compound  space group  functional  result
monoclinic BeP2  C2/c  r2SCAN  hole Frohlich coupling 0.029; hole polaron binding 2.1 meV; hole polaron mass 0.37 m_e; mean longitudinal polar phonon 72 meV
orthorhombic ZnTeO3  Pbca  r2SCAN  hole Frohlich coupling 4.66; hole polaron binding 224 meV; mean longitudinal polar phonon 45 meV
monoclinic SrCa5O6  C2/m  r2SCAN  hole Frohlich coupling 3.76; hole polaron binding 264 meV; hole polaron mass 3.7 m_e; mean longitudinal polar phonon 67 meV
BaTa2O6  P-31m  r2SCAN  hole Frohlich coupling 3.43; hole polaron binding 227 meV; hole polaron mass 2.5 m_e; mean longitudinal polar phonon 63 meV
trigonal LaYO2(CN2)  P3m1  r2SCAN  hole Frohlich coupling 5.72; mean longitudinal polar phonon 62 meV
orthorhombic ordered BaTe0.8Se0.2  Immm  r2SCAN+rVV10 and r2SCAN  hole Frohlich coupling 2.15; hole polaron binding 39 meV; hole polaron mass 0.79 m_e; mean longitudinal polar phonon 18 meV
BaW2TeO9  P21  r2SCAN  hole Frohlich coupling 6.65; mean longitudinal polar phonon 49 meV
rhombohedral LiNbF6  R-3  r2SCAN  hole Frohlich coupling 16.7; mean longitudinal polar phonon 64 meV
monoclinic Sn4(C2O4)(PO4)2  P21/c  r2SCAN  hole Frohlich coupling 5.52; mean longitudinal polar phonon 38 meV
Ba4SrO5  I4/m  r2SCAN  hole Frohlich coupling 5.09; hole polaron binding 273 meV; mean longitudinal polar phonon 50 meV
monoclinic TeSe2  P21  r2SCAN+rVV10 and r2SCAN  hole Frohlich coupling 0.459; hole polaron binding 7.2 meV; hole polaron mass 0.37 m_e; mean longitudinal polar phonon 16 meV
rhombohedral ScBr3  R-3  r2SCAN+rVV10 and r2SCAN  hole Frohlich coupling 3.68; hole polaron binding 127 meV; mean longitudinal polar phonon 33 meV